crystal, symmetry, system, functional, remark, cleavage energy [J/m2]
rhombohedral BN, -, "freestanding sheet, 3 layers", vdW-DF-C09, -, 0.63
PtHf4S8Se2, #8, "freestanding sheet, 2 layers", PBE+D3(BJ), -, 0.45
CdCl2, #166, "freestanding sheet, 1 layer", PBEsol+D3(BJ), -, 0.37
BiVC2, P3m1, "sheet, 2 layers", PBE+D3(BJ), doubtful, 0.60
WSeTe, #164, "freestanding sheet, 4 layers", PET-OMat-S+D3(BJ) (machine-learned potential), -, 0.65
Sc2Ge2Se5, #164, "freestanding sheet, 2 layers", rev-vdW-DF2, -, 0.28
alpha-SnO, #129, "freestanding sheet, 2 layers", PBE+D3(BJ), -, 0.58
1T-TiSe2, P-3m1, "sheet, 2 layers", PBE+D3(BJ), -, 0.59